Computed values

R-3m Sr2NBr(0001) on R-3m Sr2NI(0001), fit 2
functional: r2SCAN+rVV10 with HSE06 band edges
valence offset (film less substrate): -0.0281 eV
conduction offset (film less substrate): 0.0510 eV

F-43m GaAs(110) covered by Pm-3m Rb<sub>3</sub>AuO(110)
functional: r2SCAN+rVV10 with HSE06 band edges
valence offset (film less substrate): 0.627 eV
conduction offset (film less substrate): 0.294 eV

P4/nmm NdSF(001) covered by C2/m Al<sub>2</sub>O<sub>3</sub>(100)
functional: r2SCAN+rVV10 with HSE06 band edges
remark: 4f levels left out
valence offset (film less substrate): -0.81 eV
conduction offset (film less substrate): 3.78 eV

P4<sub>2</sub>/mnm SnO<sub>2</sub>(100) covered by R-3c TeO<sub>3</sub>(01-12)
functional: r2SCAN+rVV10 with HSE06 band edges
valence offset (film less substrate): -0.320 eV
conduction offset (film less substrate): -0.0265 eV

P6<sub>3</sub>/mmc WSe<sub>2</sub>(0001) covered by P2<sub>1</sub>2<sub>1</sub>2<sub>1</sub> BaSiO<sub>3</sub>(001)
functional: r2SCAN+rVV10 with HSE06 band edges
valence offset (film less substrate): -1.42 eV
conduction offset (film less substrate): 3.63 eV

I-42d MgSiAs<sub>2</sub>(110) covered by I-42d CdSiAs<sub>2</sub>(110)
functional: r2SCAN+rVV10 with HSE06 band edges
remark: not checked against measurements
valence offset (film less substrate): 0.41 eV
conduction offset (film less substrate): 0.11 eV

Pnma Sb<sub>2</sub>S<sub>3</sub>(100) covered by Pnma Sb<sub>2</sub>Se<sub>3</sub>(100)
functional: r2SCAN+rVV10 with HSE06 band edges
valence offset (film less substrate): 0.245 eV
conduction offset (film less substrate): -0.199 eV

F-43m SiC(110) on Fd-3m Ge(100)
functional: r2SCAN+rVV10 with HSE06 band edges
valence offset (film less substrate): -1.70 eV
conduction offset (film less substrate): -0.150 eV

R-3m NaTlO2(10-14) on P63/mmc WSe2(0001)
functional: r2SCAN+rVV10 with HSE06 band edges
valence offset (film less substrate): -0.988 eV
conduction offset (film less substrate): -0.577 eV

F-43m Li<sub>2</sub>AgSb(110) covered by Pm-3m Rb<sub>3</sub>AuO(110)
functional: r2SCAN+rVV10 with HSE06 band edges
valence offset (film less substrate): -0.08 eV
conduction offset (film less substrate): 0.23 eV

4H SiC(11-20) covered by Fm-3m SrO(100)
functional: r2SCAN+rVV10 with HSE06 band edges
valence offset (film less substrate): -3.70 eV
conduction offset (film less substrate): -2.07 eV

P-4m2 AlInAs<sub>2</sub>(112) [zincblende (110)] covered by F-43m GaSb(110), fit 2
functional: r2SCAN+rVV10
remark: not checked against measurements
valence offset (film less substrate): 0.82 eV
conduction offset (film less substrate): -0.01 eV

P63/mmc MoTe2(0001) on Fm-3m LiCl(100)
functional: r2SCAN+rVV10 with HSE06 band edges
valence offset (film less substrate): 2.69 eV
conduction offset (film less substrate): -4.00 eV

Fddd Ag<sub>2</sub>SeO<sub>4</sub>(001) covered by Pmc2<sub>1</sub> InGaN<sub>2</sub>(100) [wurtzite (11-20)]
functional: r2SCAN+rVV10 with HSE06 band edges
valence offset (film less substrate): 0.279 eV
conduction offset (film less substrate): -0.162 eV

Fm-3m NdN(100) on I-42d CuGaS2(101), fit 2
functional: r2SCAN+rVV10 with HSE06 band edges
remark: 4f levels left out
valence offset (film less substrate): 0.876 eV
conduction offset (film less substrate): -0.813 eV

Pnma LaGaO3(100) on Pm-3m SrTiO3(110)
functional: r2SCAN+rVV10
remark: this method missed its lab check
valence offset (film less substrate): -0.22 eV
conduction offset (film less substrate): 1.98 eV

P6<sub>3</sub>/mmc WSe<sub>2</sub>(0001) covered by Cmc2<sub>1</sub> Ge<sub>2</sub>ON<sub>2</sub>(110)
functional: r2SCAN+rVV10 with HSE06 band edges
valence offset (film less substrate): -2.05 eV
conduction offset (film less substrate): 0.998 eV

Pbam PbZrO<sub>3</sub>(100) covered by C2/c ZrMo<sub>2</sub>O<sub>8</sub>(001)
functional: r2SCAN+rVV10 with HSE06 band edges
valence offset (film less substrate): -3.42 eV
conduction offset (film less substrate): -2.62 eV

R-3c GaF<sub>3</sub>(10-14) covered by I4/mmm Ba<sub>4</sub>As<sub>2</sub>O(001)
functional: r2SCAN+rVV10 with HSE06 band edges
valence offset (film less substrate): 7.95 eV
conduction offset (film less substrate): 1.32 eV

Immm Rb<sub>2</sub>PtS<sub>2</sub>(001) covered by Fm-3m MgS(100)
functional: r2SCAN+rVV10 with HSE06 band edges
valence offset (film less substrate): -3.07 eV
conduction offset (film less substrate): -1.64 eV

Pnma YFeO<sub>3</sub>(110) covered by Pnma Sr<sub>2</sub>Ge(100)
functional: r2SCAN+rVV10 with HSE06 band edges
valence offset (film less substrate): 2.46 eV
conduction offset (film less substrate): -0.38 eV

P6<sub>3</sub>/mmc WSe<sub>2</sub>(0001) covered by P4<sub>1</sub>2<sub>1</sub>2 SiO<sub>2</sub>(101)
functional: r2SCAN+rVV10 with HSE06 band edges
valence offset (film less substrate): -4.41 eV
conduction offset (film less substrate): 1.73 eV

Pnma Ca<sub>2</sub>Si(011) covered by Fm-3m BaF<sub>2</sub>(110)
functional: r2SCAN+rVV10 with HSE06 band edges
valence offset (film less substrate): -7.70 eV
conduction offset (film less substrate): 0.459 eV

Fm-3m HfO2(110) on P-1 HfZrO4(001) [baddeleyite (001)]
functional: r2SCAN+rVV10 with HSE06 band edges
valence offset (film less substrate): 0.171 eV
conduction offset (film less substrate): 0.235 eV